First-principles data

We ran r2SCAN meta-GGA on B2 NiMn (+1.5% uniaxial strain along [111]) and found that its frequency of the lowest Γ-point optical mode (negative values denote imaginary frequencies) is 246.9 1/cm.

When In2TeS (Pmn21) (+2% uniaxial strain along [001], other dimensions held) is calculated with GGA-PBEsol (remark: doubtful: it relaxed to a cell whose proportions differ from the given one's by over 8%), the frequency of the lowest Γ-point optical mode (negative values denote imaginary frequencies) is 33.88 1/cm, the mean electronic dielectric constant ε_∞ is 14.90 and the isotropically averaged refractive index n(λ → ∞) is 3.860.

We ran HSE06+D3(BJ) on GdHBr2 (P63/mmc) and found that its frequency of the lowest Γ-point optical mode (negative values denote imaginary frequencies) is 21.36 1/cm.

We ran SevenNet-l3i5 (machine-learned potential) on Ce2GaAl4Si (Amm2) (remark: doubtful: it relaxed to a cell whose proportions differ from the given one's by over 8%) and found that its frequency of the lowest Γ-point optical mode (negative values denote imaginary frequencies) is 80.90 1/cm.

When SrScPd2Al (I-4m2) is calculated with MACE-MPA-0 (machine-learned potential), the frequency of the lowest Γ-point optical mode (negative values denote imaginary frequencies) is 85.68 1/cm.

We ran r2SCAN meta-GGA on Ag2GaAlO4 (Pmma) and found that its frequency of the lowest Γ-point optical mode (negative values denote imaginary frequencies) is 38.71 1/cm.

When Y2O2Te (yttrium oxytelluride) (I4/mmm) (at 10 GPa) is calculated with GGA-PBEsol, the frequency of the lowest Γ-point optical mode (negative values denote imaginary frequencies) is 107.6 1/cm, the directionally averaged lattice thermal conductivity κ_L at 300 K is 13.54 W m⁻¹ K⁻¹, the lattice thermal conductivity perpendicular to the c axis at 300 K is 16.13 W m⁻¹ K⁻¹ and the Tr(κ_L)/3 at 300 K with zero isotopic mass variance is 14.05 W m⁻¹ K⁻¹.

We ran GGA-PBEsol on LaCo2Ag (P4/mmm) and found that its frequency of the lowest Γ-point optical mode (negative values denote imaginary frequencies) is 69.17 1/cm.